* ILaN in #12: HSE06 calculated VBM–CBM gap 1.3 eV
* Ge4IrNi15 in #123: r²SCAN formation enthalpy -0.2 eV/atom
* Ba2HfMgS5 in #36: r²SCAN and r²SCAN+rVV10 ion-clamped dielectric constant 5.41, ε_ion 19.0, refractive index n 2.33, Δn 0.209, below-gap reflectance 0.159, clamped-ion polarisability 32.2 Å³ per formula unit
* CoCuGa2Ir2Ti2 in #115: r²SCAN Co-site μ_spin magnitude (incl. SOC) 1.58 μB